Simulation summary

* Mg2Zn2S3Te in Amm2, uniaxial strain ε = -1.2% along [010]: r²SCAN+D3(BJ) energy difference ΔE with respect to the unstrained lattice 0.726 meV per atom, uniaxial normal stress (compression negative) -0.846 GPa
* PtS in P4_2/m, -0.75% (001) biaxial strain: r²SCAN energy difference ΔE with respect to the unstrained lattice 1.594 meV per atom, average in-plane stress (tensile positive) -1.991 GPa
* CdHgS2 in C2, +2.4% biaxial strain in the (010) plane, other dimensions held: PET-MAD-S 1.6 (machine-learned potential) energy difference ΔE with respect to the unstrained lattice 7.236 meV per atom, average in-plane stress (tensile positive) 1.955 GPa
* Bi3InS6 in R3m, +1.5% (0001) biaxial strain: DFT-LDA energy difference ΔE with respect to the unstrained lattice 3.440 meV per atom, average in-plane stress (tensile positive) 1.536 GPa
* Ge3Sn2SeTe4 in Imm2, +1% (001) biaxial strain: r²SCAN energy difference ΔE with respect to the unstrained lattice 1.609 meV per atom, average in-plane stress (tensile positive) 0.933 GPa
* hexagonal diamond Si, shear strain of +0.75% between the [0001] and [1-100] directions: PET-OMat-S (machine-learned potential) energy difference ΔE with respect to the unstrained lattice 0.192 meV per atom, shear stress 0.406 GPa
* MnAl12 in Im-3, +1.5% strain along [111], no Poisson relaxation: MACE-MPA-0 (machine-learned potential) energy difference ΔE with respect to the unstrained lattice 1.516 meV per atom, uniaxial normal stress (compression negative) 2.030 GPa
* Ga4P3As in P3m1, +1% (11-20) biaxial strain: PBEsol+D3(BJ) energy difference ΔE with respect to the unstrained lattice 2.318 meV per atom, average in-plane stress (tensile positive) 1.788 GPa
* B2NAs in P-4m2, uniaxial strain ε = +0.8% along [001]: GGA-PBEsol energy difference ΔE with respect to the unstrained lattice 0.724 meV per atom, uniaxial normal stress (compression negative) 3.206 GPa
* PtAgCuAl in Pmmm, +0.8% biaxial strain in the (001) plane: PET-MAD-S 1.6 (machine-learned potential) energy difference ΔE with respect to the unstrained lattice 1.201 meV per atom, average in-plane stress (tensile positive) 1.677 GPa
* CoNi4 in I4/m, +3% shear strain between [110] and [001]: PET-OMat-S (machine-learned potential) energy difference ΔE with respect to the unstrained lattice 4.139 meV per atom, shear stress 4.124 GPa
* rock salt SnSe, uniaxial strain ε = -3% along [111]: r²SCAN energy difference ΔE with respect to the unstrained lattice 3.930 meV per atom, uniaxial normal stress (compression negative) -1.501 GPa